DFT (PBEsol) predicts that HfZrSnC (P6_3mc) has a unit cell volume of 138.2 Å³ and a number of formula units Z of 2.
r2SCAN+U gives CuPdO2 (Fmmm) a unit cell volume of 745.0 Å³ and a number of formula units Z of 16.
r2SCAN meta-GGA gives MgPb4Se5 (R3m) a unit cell volume (hexagonal axes, Z = 3) of 1069 Å³.
PET-MAD-S 1.6 (machine-learned potential) gives Lu2OS2 (P2_1/c) a unit cell volume of 362.4 Å³, a number of formula units Z of 4 and a volume per atom of 18.12 Å³.
PET-OMat-S (machine-learned potential) predicts that ZrCuAl2 (P4/mmm) has a unit cell volume (Z = 1) of 65.80 Å³.
r2SCAN meta-GGA predicts that Bi2NiO6 (P4_2/mnm) has a unit cell volume (Z = 2) of 225.7 Å³.
SCAN+rVV10 predicts that Hf2CN4 (P-3m1) has a unit cell volume (7 atoms) of 84.04 Å³.
r2SCANh gives Mg2InSbN4 (Pmn2_1) a unit cell volume (Z = 2) of 221.0 Å³.